Compound, Symmetry, Theory, Result
Zr3O2, No. 8, r²SCAN, conventional cell volume (Z = 28) 2059 Å³; volume per atom 14.71 Å³
Al4O4TeSe, No. 65, GGA-PBEsol, unit cell volume 258.4 Å³; number of atoms in the cell 20
Sc4In3N7, No. 166, GGA-PBE, "unit cell volume (hexagonal axes, 42 atoms) 508.7 Å³; volume per atom 12.11 Å³"
LuCl2Br, No. 12, PET-MAD-S 1.6+D3(BJ) (machine-learned potential), unit cell volume (Z = 4) 478.3 Å³
CaTa2O6, No. 123, HSE, unit cell volume (9 atoms) 120.4 Å³
Mg2Zn3S4O, No. 5, GGA-PBEsol, unit cell volume 366.2 Å³; number of formula units Z 2; volume per atom 18.31 Å³
PtAgCuAl, No. 47, r²SCAN, volume of the unit cell 57.63 Å³; number of formula units Z 1
Sc2GaAlO6, Cm, MACE-MPA-0 (machine-learned potential), unit-cell volume 226.4 Å³; number of atoms in the cell 20
Ba2TiCrO6, P3m1, PBE+U, cell volume V 399.6 Å³; number of atoms in the cell 30
NiRuSi4, No. 123, GGA-PBE, unit cell volume 85.50 Å³; number of atoms in the cell 6
Cs2LiIrCl6, No. 164, r²SCAN, unit cell volume (10 atoms) 274.2 Å³
Cu2BiS3, No. 14, GGA-PBEsol, unit cell volume (24 atoms) 503.3 Å³
TiSe3, No. 11, rVV10, unit cell volume (8 atoms) 179.8 Å³
FeSbOF6, No. 9, r2SCAN+U, unit cell volume (36 atoms) 541.1 Å³
ordered W0.75Mo0.25S2, No. 187, GFN1-xTB (tight binding), cell volume 205.7 Å³; number of atoms in the cell 12
InAl4PAs4, No. 8, PBEsol0, unit cell volume 458.1 Å³; number of atoms in the cell 20; volume per atom 22.90 Å³
NbSe2Cl2, P-1, r2SCAN+rVV10, unit-cell volume 237.8 Å³; number of atoms in the cell 10
Sc4AsTe2Se, No. 139, SOGGA, cell volume 353.8 Å³; number of formula units Z 2
Fe2O3, No. 167, GGA-PBEsol, "volume of the conventional unit cell (hexagonal axes, Z = 6) 252.1 Å³"
Ag5AlS4, P-421m, r2SCAN+rVV10, cell volume 404.8 Å³; number of atoms in the cell 20
VCo5Pt6, No. 71, r²SCAN, cell volume 324.5 Å³; number of formula units Z 2
BaCa2ZnO4, No. 65, PBEsol+U, unit cell volume (16 atoms) 223.7 Å³
CaInGe, P3m1, BEEF-vdW, volume of the conventional unit cell 81.79 Å³; number of atoms in the cell 3
HfTiW6, No. 65, SOGGA, volume of the unit cell 255.4 Å³; number of formula units Z 2
Lu5In5Te8Se2, R-3m, r²SCAN, "volume of the conventional unit cell (hexagonal axes, 60 atoms) 1918 Å³; volume per atom 31.96 Å³"
ZrMoPd6, No. 123, r²SCAN, unit cell volume (8 atoms) 123.8 Å³; volume per atom 15.48 Å³
spinel CoCr2O4, Fd-3m, vdW-DF2, cell volume (56 atoms) 618.8 Å³
Hf3Fe4Ga, No. 166, HSE, "conventional cell volume (hexagonal axes, Z = 3) 343.0 Å³; volume per atom 14.29 Å³"
CsRbHgGeSe4, I222, GGA-PBEsol, cell volume V 485.5 Å³; number of atoms in the cell 16
CaInPd2, No. 123, TPSS, volume of the unit cell (Z = 1) 75.63 Å³; volume per atom 18.91 Å³
AsS2, No. 12, PBEsol+D3(BJ), cell volume (12 atoms) 223.4 Å³
Ca3EuN2H2, R-3m, r²SCAN, "unit cell volume (hexagonal axes, 24 atoms) 394.8 Å³"